Computed values

Ti4Ta2Al3N3 in C2/c; r2SCAN; distance between the nearest titanium and nitrogen atoms: 2.08 Å; distance between the nearest tantalum and nitrogen atoms: 2.12 Å; distance between the nearest tantalum and aluminum atoms: 2.82 Å
Fe2CoB2 in P4/mbm; r2SCAN; G: 157 GPa; Young's modulus of elasticity: 387 GPa
Hf3Ni2Au3 in P-62m; r2SCAN; 5d orbital population per Hf atom (occupied states): 3.1; band center ε_5d − EF of occupied Hf states: -2.92 eV; 3d orbital population per Ni atom (occupied states): 8.8; band center ε_3d − EF of occupied Ni states: -2.42 eV; 5d orbital population per Au atom (occupied states): 9.5; band center ε_5d − EF of occupied Au states: -5.41 eV
La2B5 in P2_1/c; r2SCAN; free-carrier plasma frequency: 2.14 eV; square root of the mean-square Fermi velocity: 2.99 ×10⁵ m/s; electrical resistivity times electron MFP: 35.1 ×10⁻¹⁶ Ω m²; minimum plasma frequency: 1.99 eV; highest plasma frequency ωp in any direction: 2.34 eV; ρλ along the most favorable axis: 28.8 ×10⁻¹⁶ Ω m²
CaY2AlO in P4/mmm; HSE06; theoretical E_gap: 0.00 eV
RbScTiBr6 in C2/c; r2SCAN+U+rVV10; electron effective mass: 28.00 m_0
BaCaO2 in Pnma, at T = 300 K; r2SCAN; third- to second-order force ratio F3/F2 in percent at classical thermal displacements: 17; percentage contribution of four-phonon processes to the scattering of heat-carrying phonons: 8; percentage contribution of tunneling to thermal conductivity: 10
BaAgGa3 in I4mm, +1.6% biaxial strain in the (001) plane; PBEsol; electronic density of states near the Fermi level (within about 0.2 eV): 0.437 states/eV per atom; average in-plane normal stress (+ tensile, − compressive): 1.126 GPa
SrPtS2O in Cmcm; PET-OMat-S (machine-learned potential); volume per atom: 20.1 Å³ per atom
BaSr4Y4 in I4/mmm; WC (remark: doubtful: it includes the strain energy of another functional's geometry); heat of formation: 0.18 eV per atom
YBiSe3 in P2_1/m, conduction-band electrons; r2SCAN + SOC (remark: The undoped crystal's own electrons and holes change the coefficient by 10 μV/K or more up to 10¹⁸ per cm³ at 900 K, and the second set's often at heavier doping and lower temperature too. Those values hang on the gap, and on giving electrons and holes the same relaxation time. r2SCAN usually makes a gap too narrow. HSE06 gives these bands a gap of 1.04 eV); peak τ-scaled power factor σS²/τ at 300 K: 3.8 ×10¹⁰ W/(m K² s); peak τ-scaled power factor σS²/τ at 600 K: 10 ×10¹⁰ W/(m K² s); peak τ-scaled power factor σS²/τ at 900 K: 15 ×10¹⁰ W/(m K² s)
Ga6AlSb7 in Imm2, Ge substituting for Ga (site 2 of 3), 1 in 12; r2SCAN; a-axis length: 4.365 Å; lattice parameter b: 30.49 Å; lattice parameter c: 6.153 Å; average distance from the impurity site to the 4 nearest atoms: 2.713 Å; change in average atomic volume: 1.158 %
SrIr2Ge2 in I4/mmm; r2SCAN + SOC (remark: The undoped crystal's own electrons and holes change the coefficient by 10 μV/K or more up to 10²¹ per cm³ at 300 K, up to 10²¹ at 600 K and up to 10²¹ at 900 K, and the second set's often at heavier doping and lower temperature too. Those values, of which some even have their sign reversed, hang on the overlap, and on giving electrons and holes the same relaxation time. HSE06 gives these bands no gap); intrinsic S at T = 300 K (DOS scattering model): 1 uV/K; intrinsic S at T = 600 K (DOS scattering model): 1 uV/K; intrinsic S at T = 900 K (DOS scattering model): 1 uV/K
CsSbSe2 in P2_1/c; r2SCAN; D_calc: 4.64 g/cm^3; E_hull (compound itself excluded from the hull): -18 meV atom⁻¹; cohesive energy: 2.92 eV per atom [measured: density 4.92 g/cm³ (direct density measurement)]
C12H24INaO6 in R-3; r2SCAN+rVV10; Pugh's ductility index (B/G): 1.80; longitudinal sound velocity: 4.03 km s⁻¹; vt: 2.28 km s⁻¹; mean sound velocity vm: 2.54 km s⁻¹; θD: 362 K; minimal lattice thermal conductivity (k_min): 1.1 W m-1 K-1
RhAs in Pnma; r2SCAN; real relative permittivity (n² − k²) at 633 nm: 11; imaginary part of the dielectric constant at a wavelength of 633 nm: 22